Computed values

MACE-MPA-0 (machine-learned potential) gives orthorhombic Ge1 O4 Si1 [Cmmm, No. 65] a volume of the conventional unit cell (12 atoms) of 106.4 Å³ and a volume per atom of 8.870 Å³.
optB88-vdW predicts that tetragonal As2 Ga4 Ge1 Se1 [I-42m, No. 121] has a unit-cell volume of 395.1 Å³ and a number of formula units Z of 2.
MACE-MPA-0 (machine-learned potential) gives cubic Ba1 Eu3 O4 [Pm-3m, No. 221] a volume of the unit cell of 144.7 Å³ and a number of atoms in the cell of 8.
DFT (r2SCAN) gives orthorhombic Ni2 Si3 Ti3 [Cmcm, No. 63] a volume of the conventional unit cell of 433.0 Å³ and a number of atoms in the cell of 32.
LAK predicts that sulvanite Cu₃VS₄ has a volume of the unit cell (Z = 1) of 163.5 Å³.
r2SCAN+rVV10 gives orthorhombic Cs2 Hf1 O3 [Cmcm, No. 63] a volume of the conventional unit cell (24 atoms) of 504.7 Å³.
DFT (r2SCAN) gives monoclinic Ge2 Os1 [C2/m, No. 12] a cell volume V (12 atoms) of 188.4 Å³ and a volume per atom of 15.70 Å³.
DFT (PBEsol) gives monoclinic Ca6 S2 Se3 Te1 [C2/m, No. 12] a unit cell volume of 605.9 Å³ and a number of formula units Z of 2.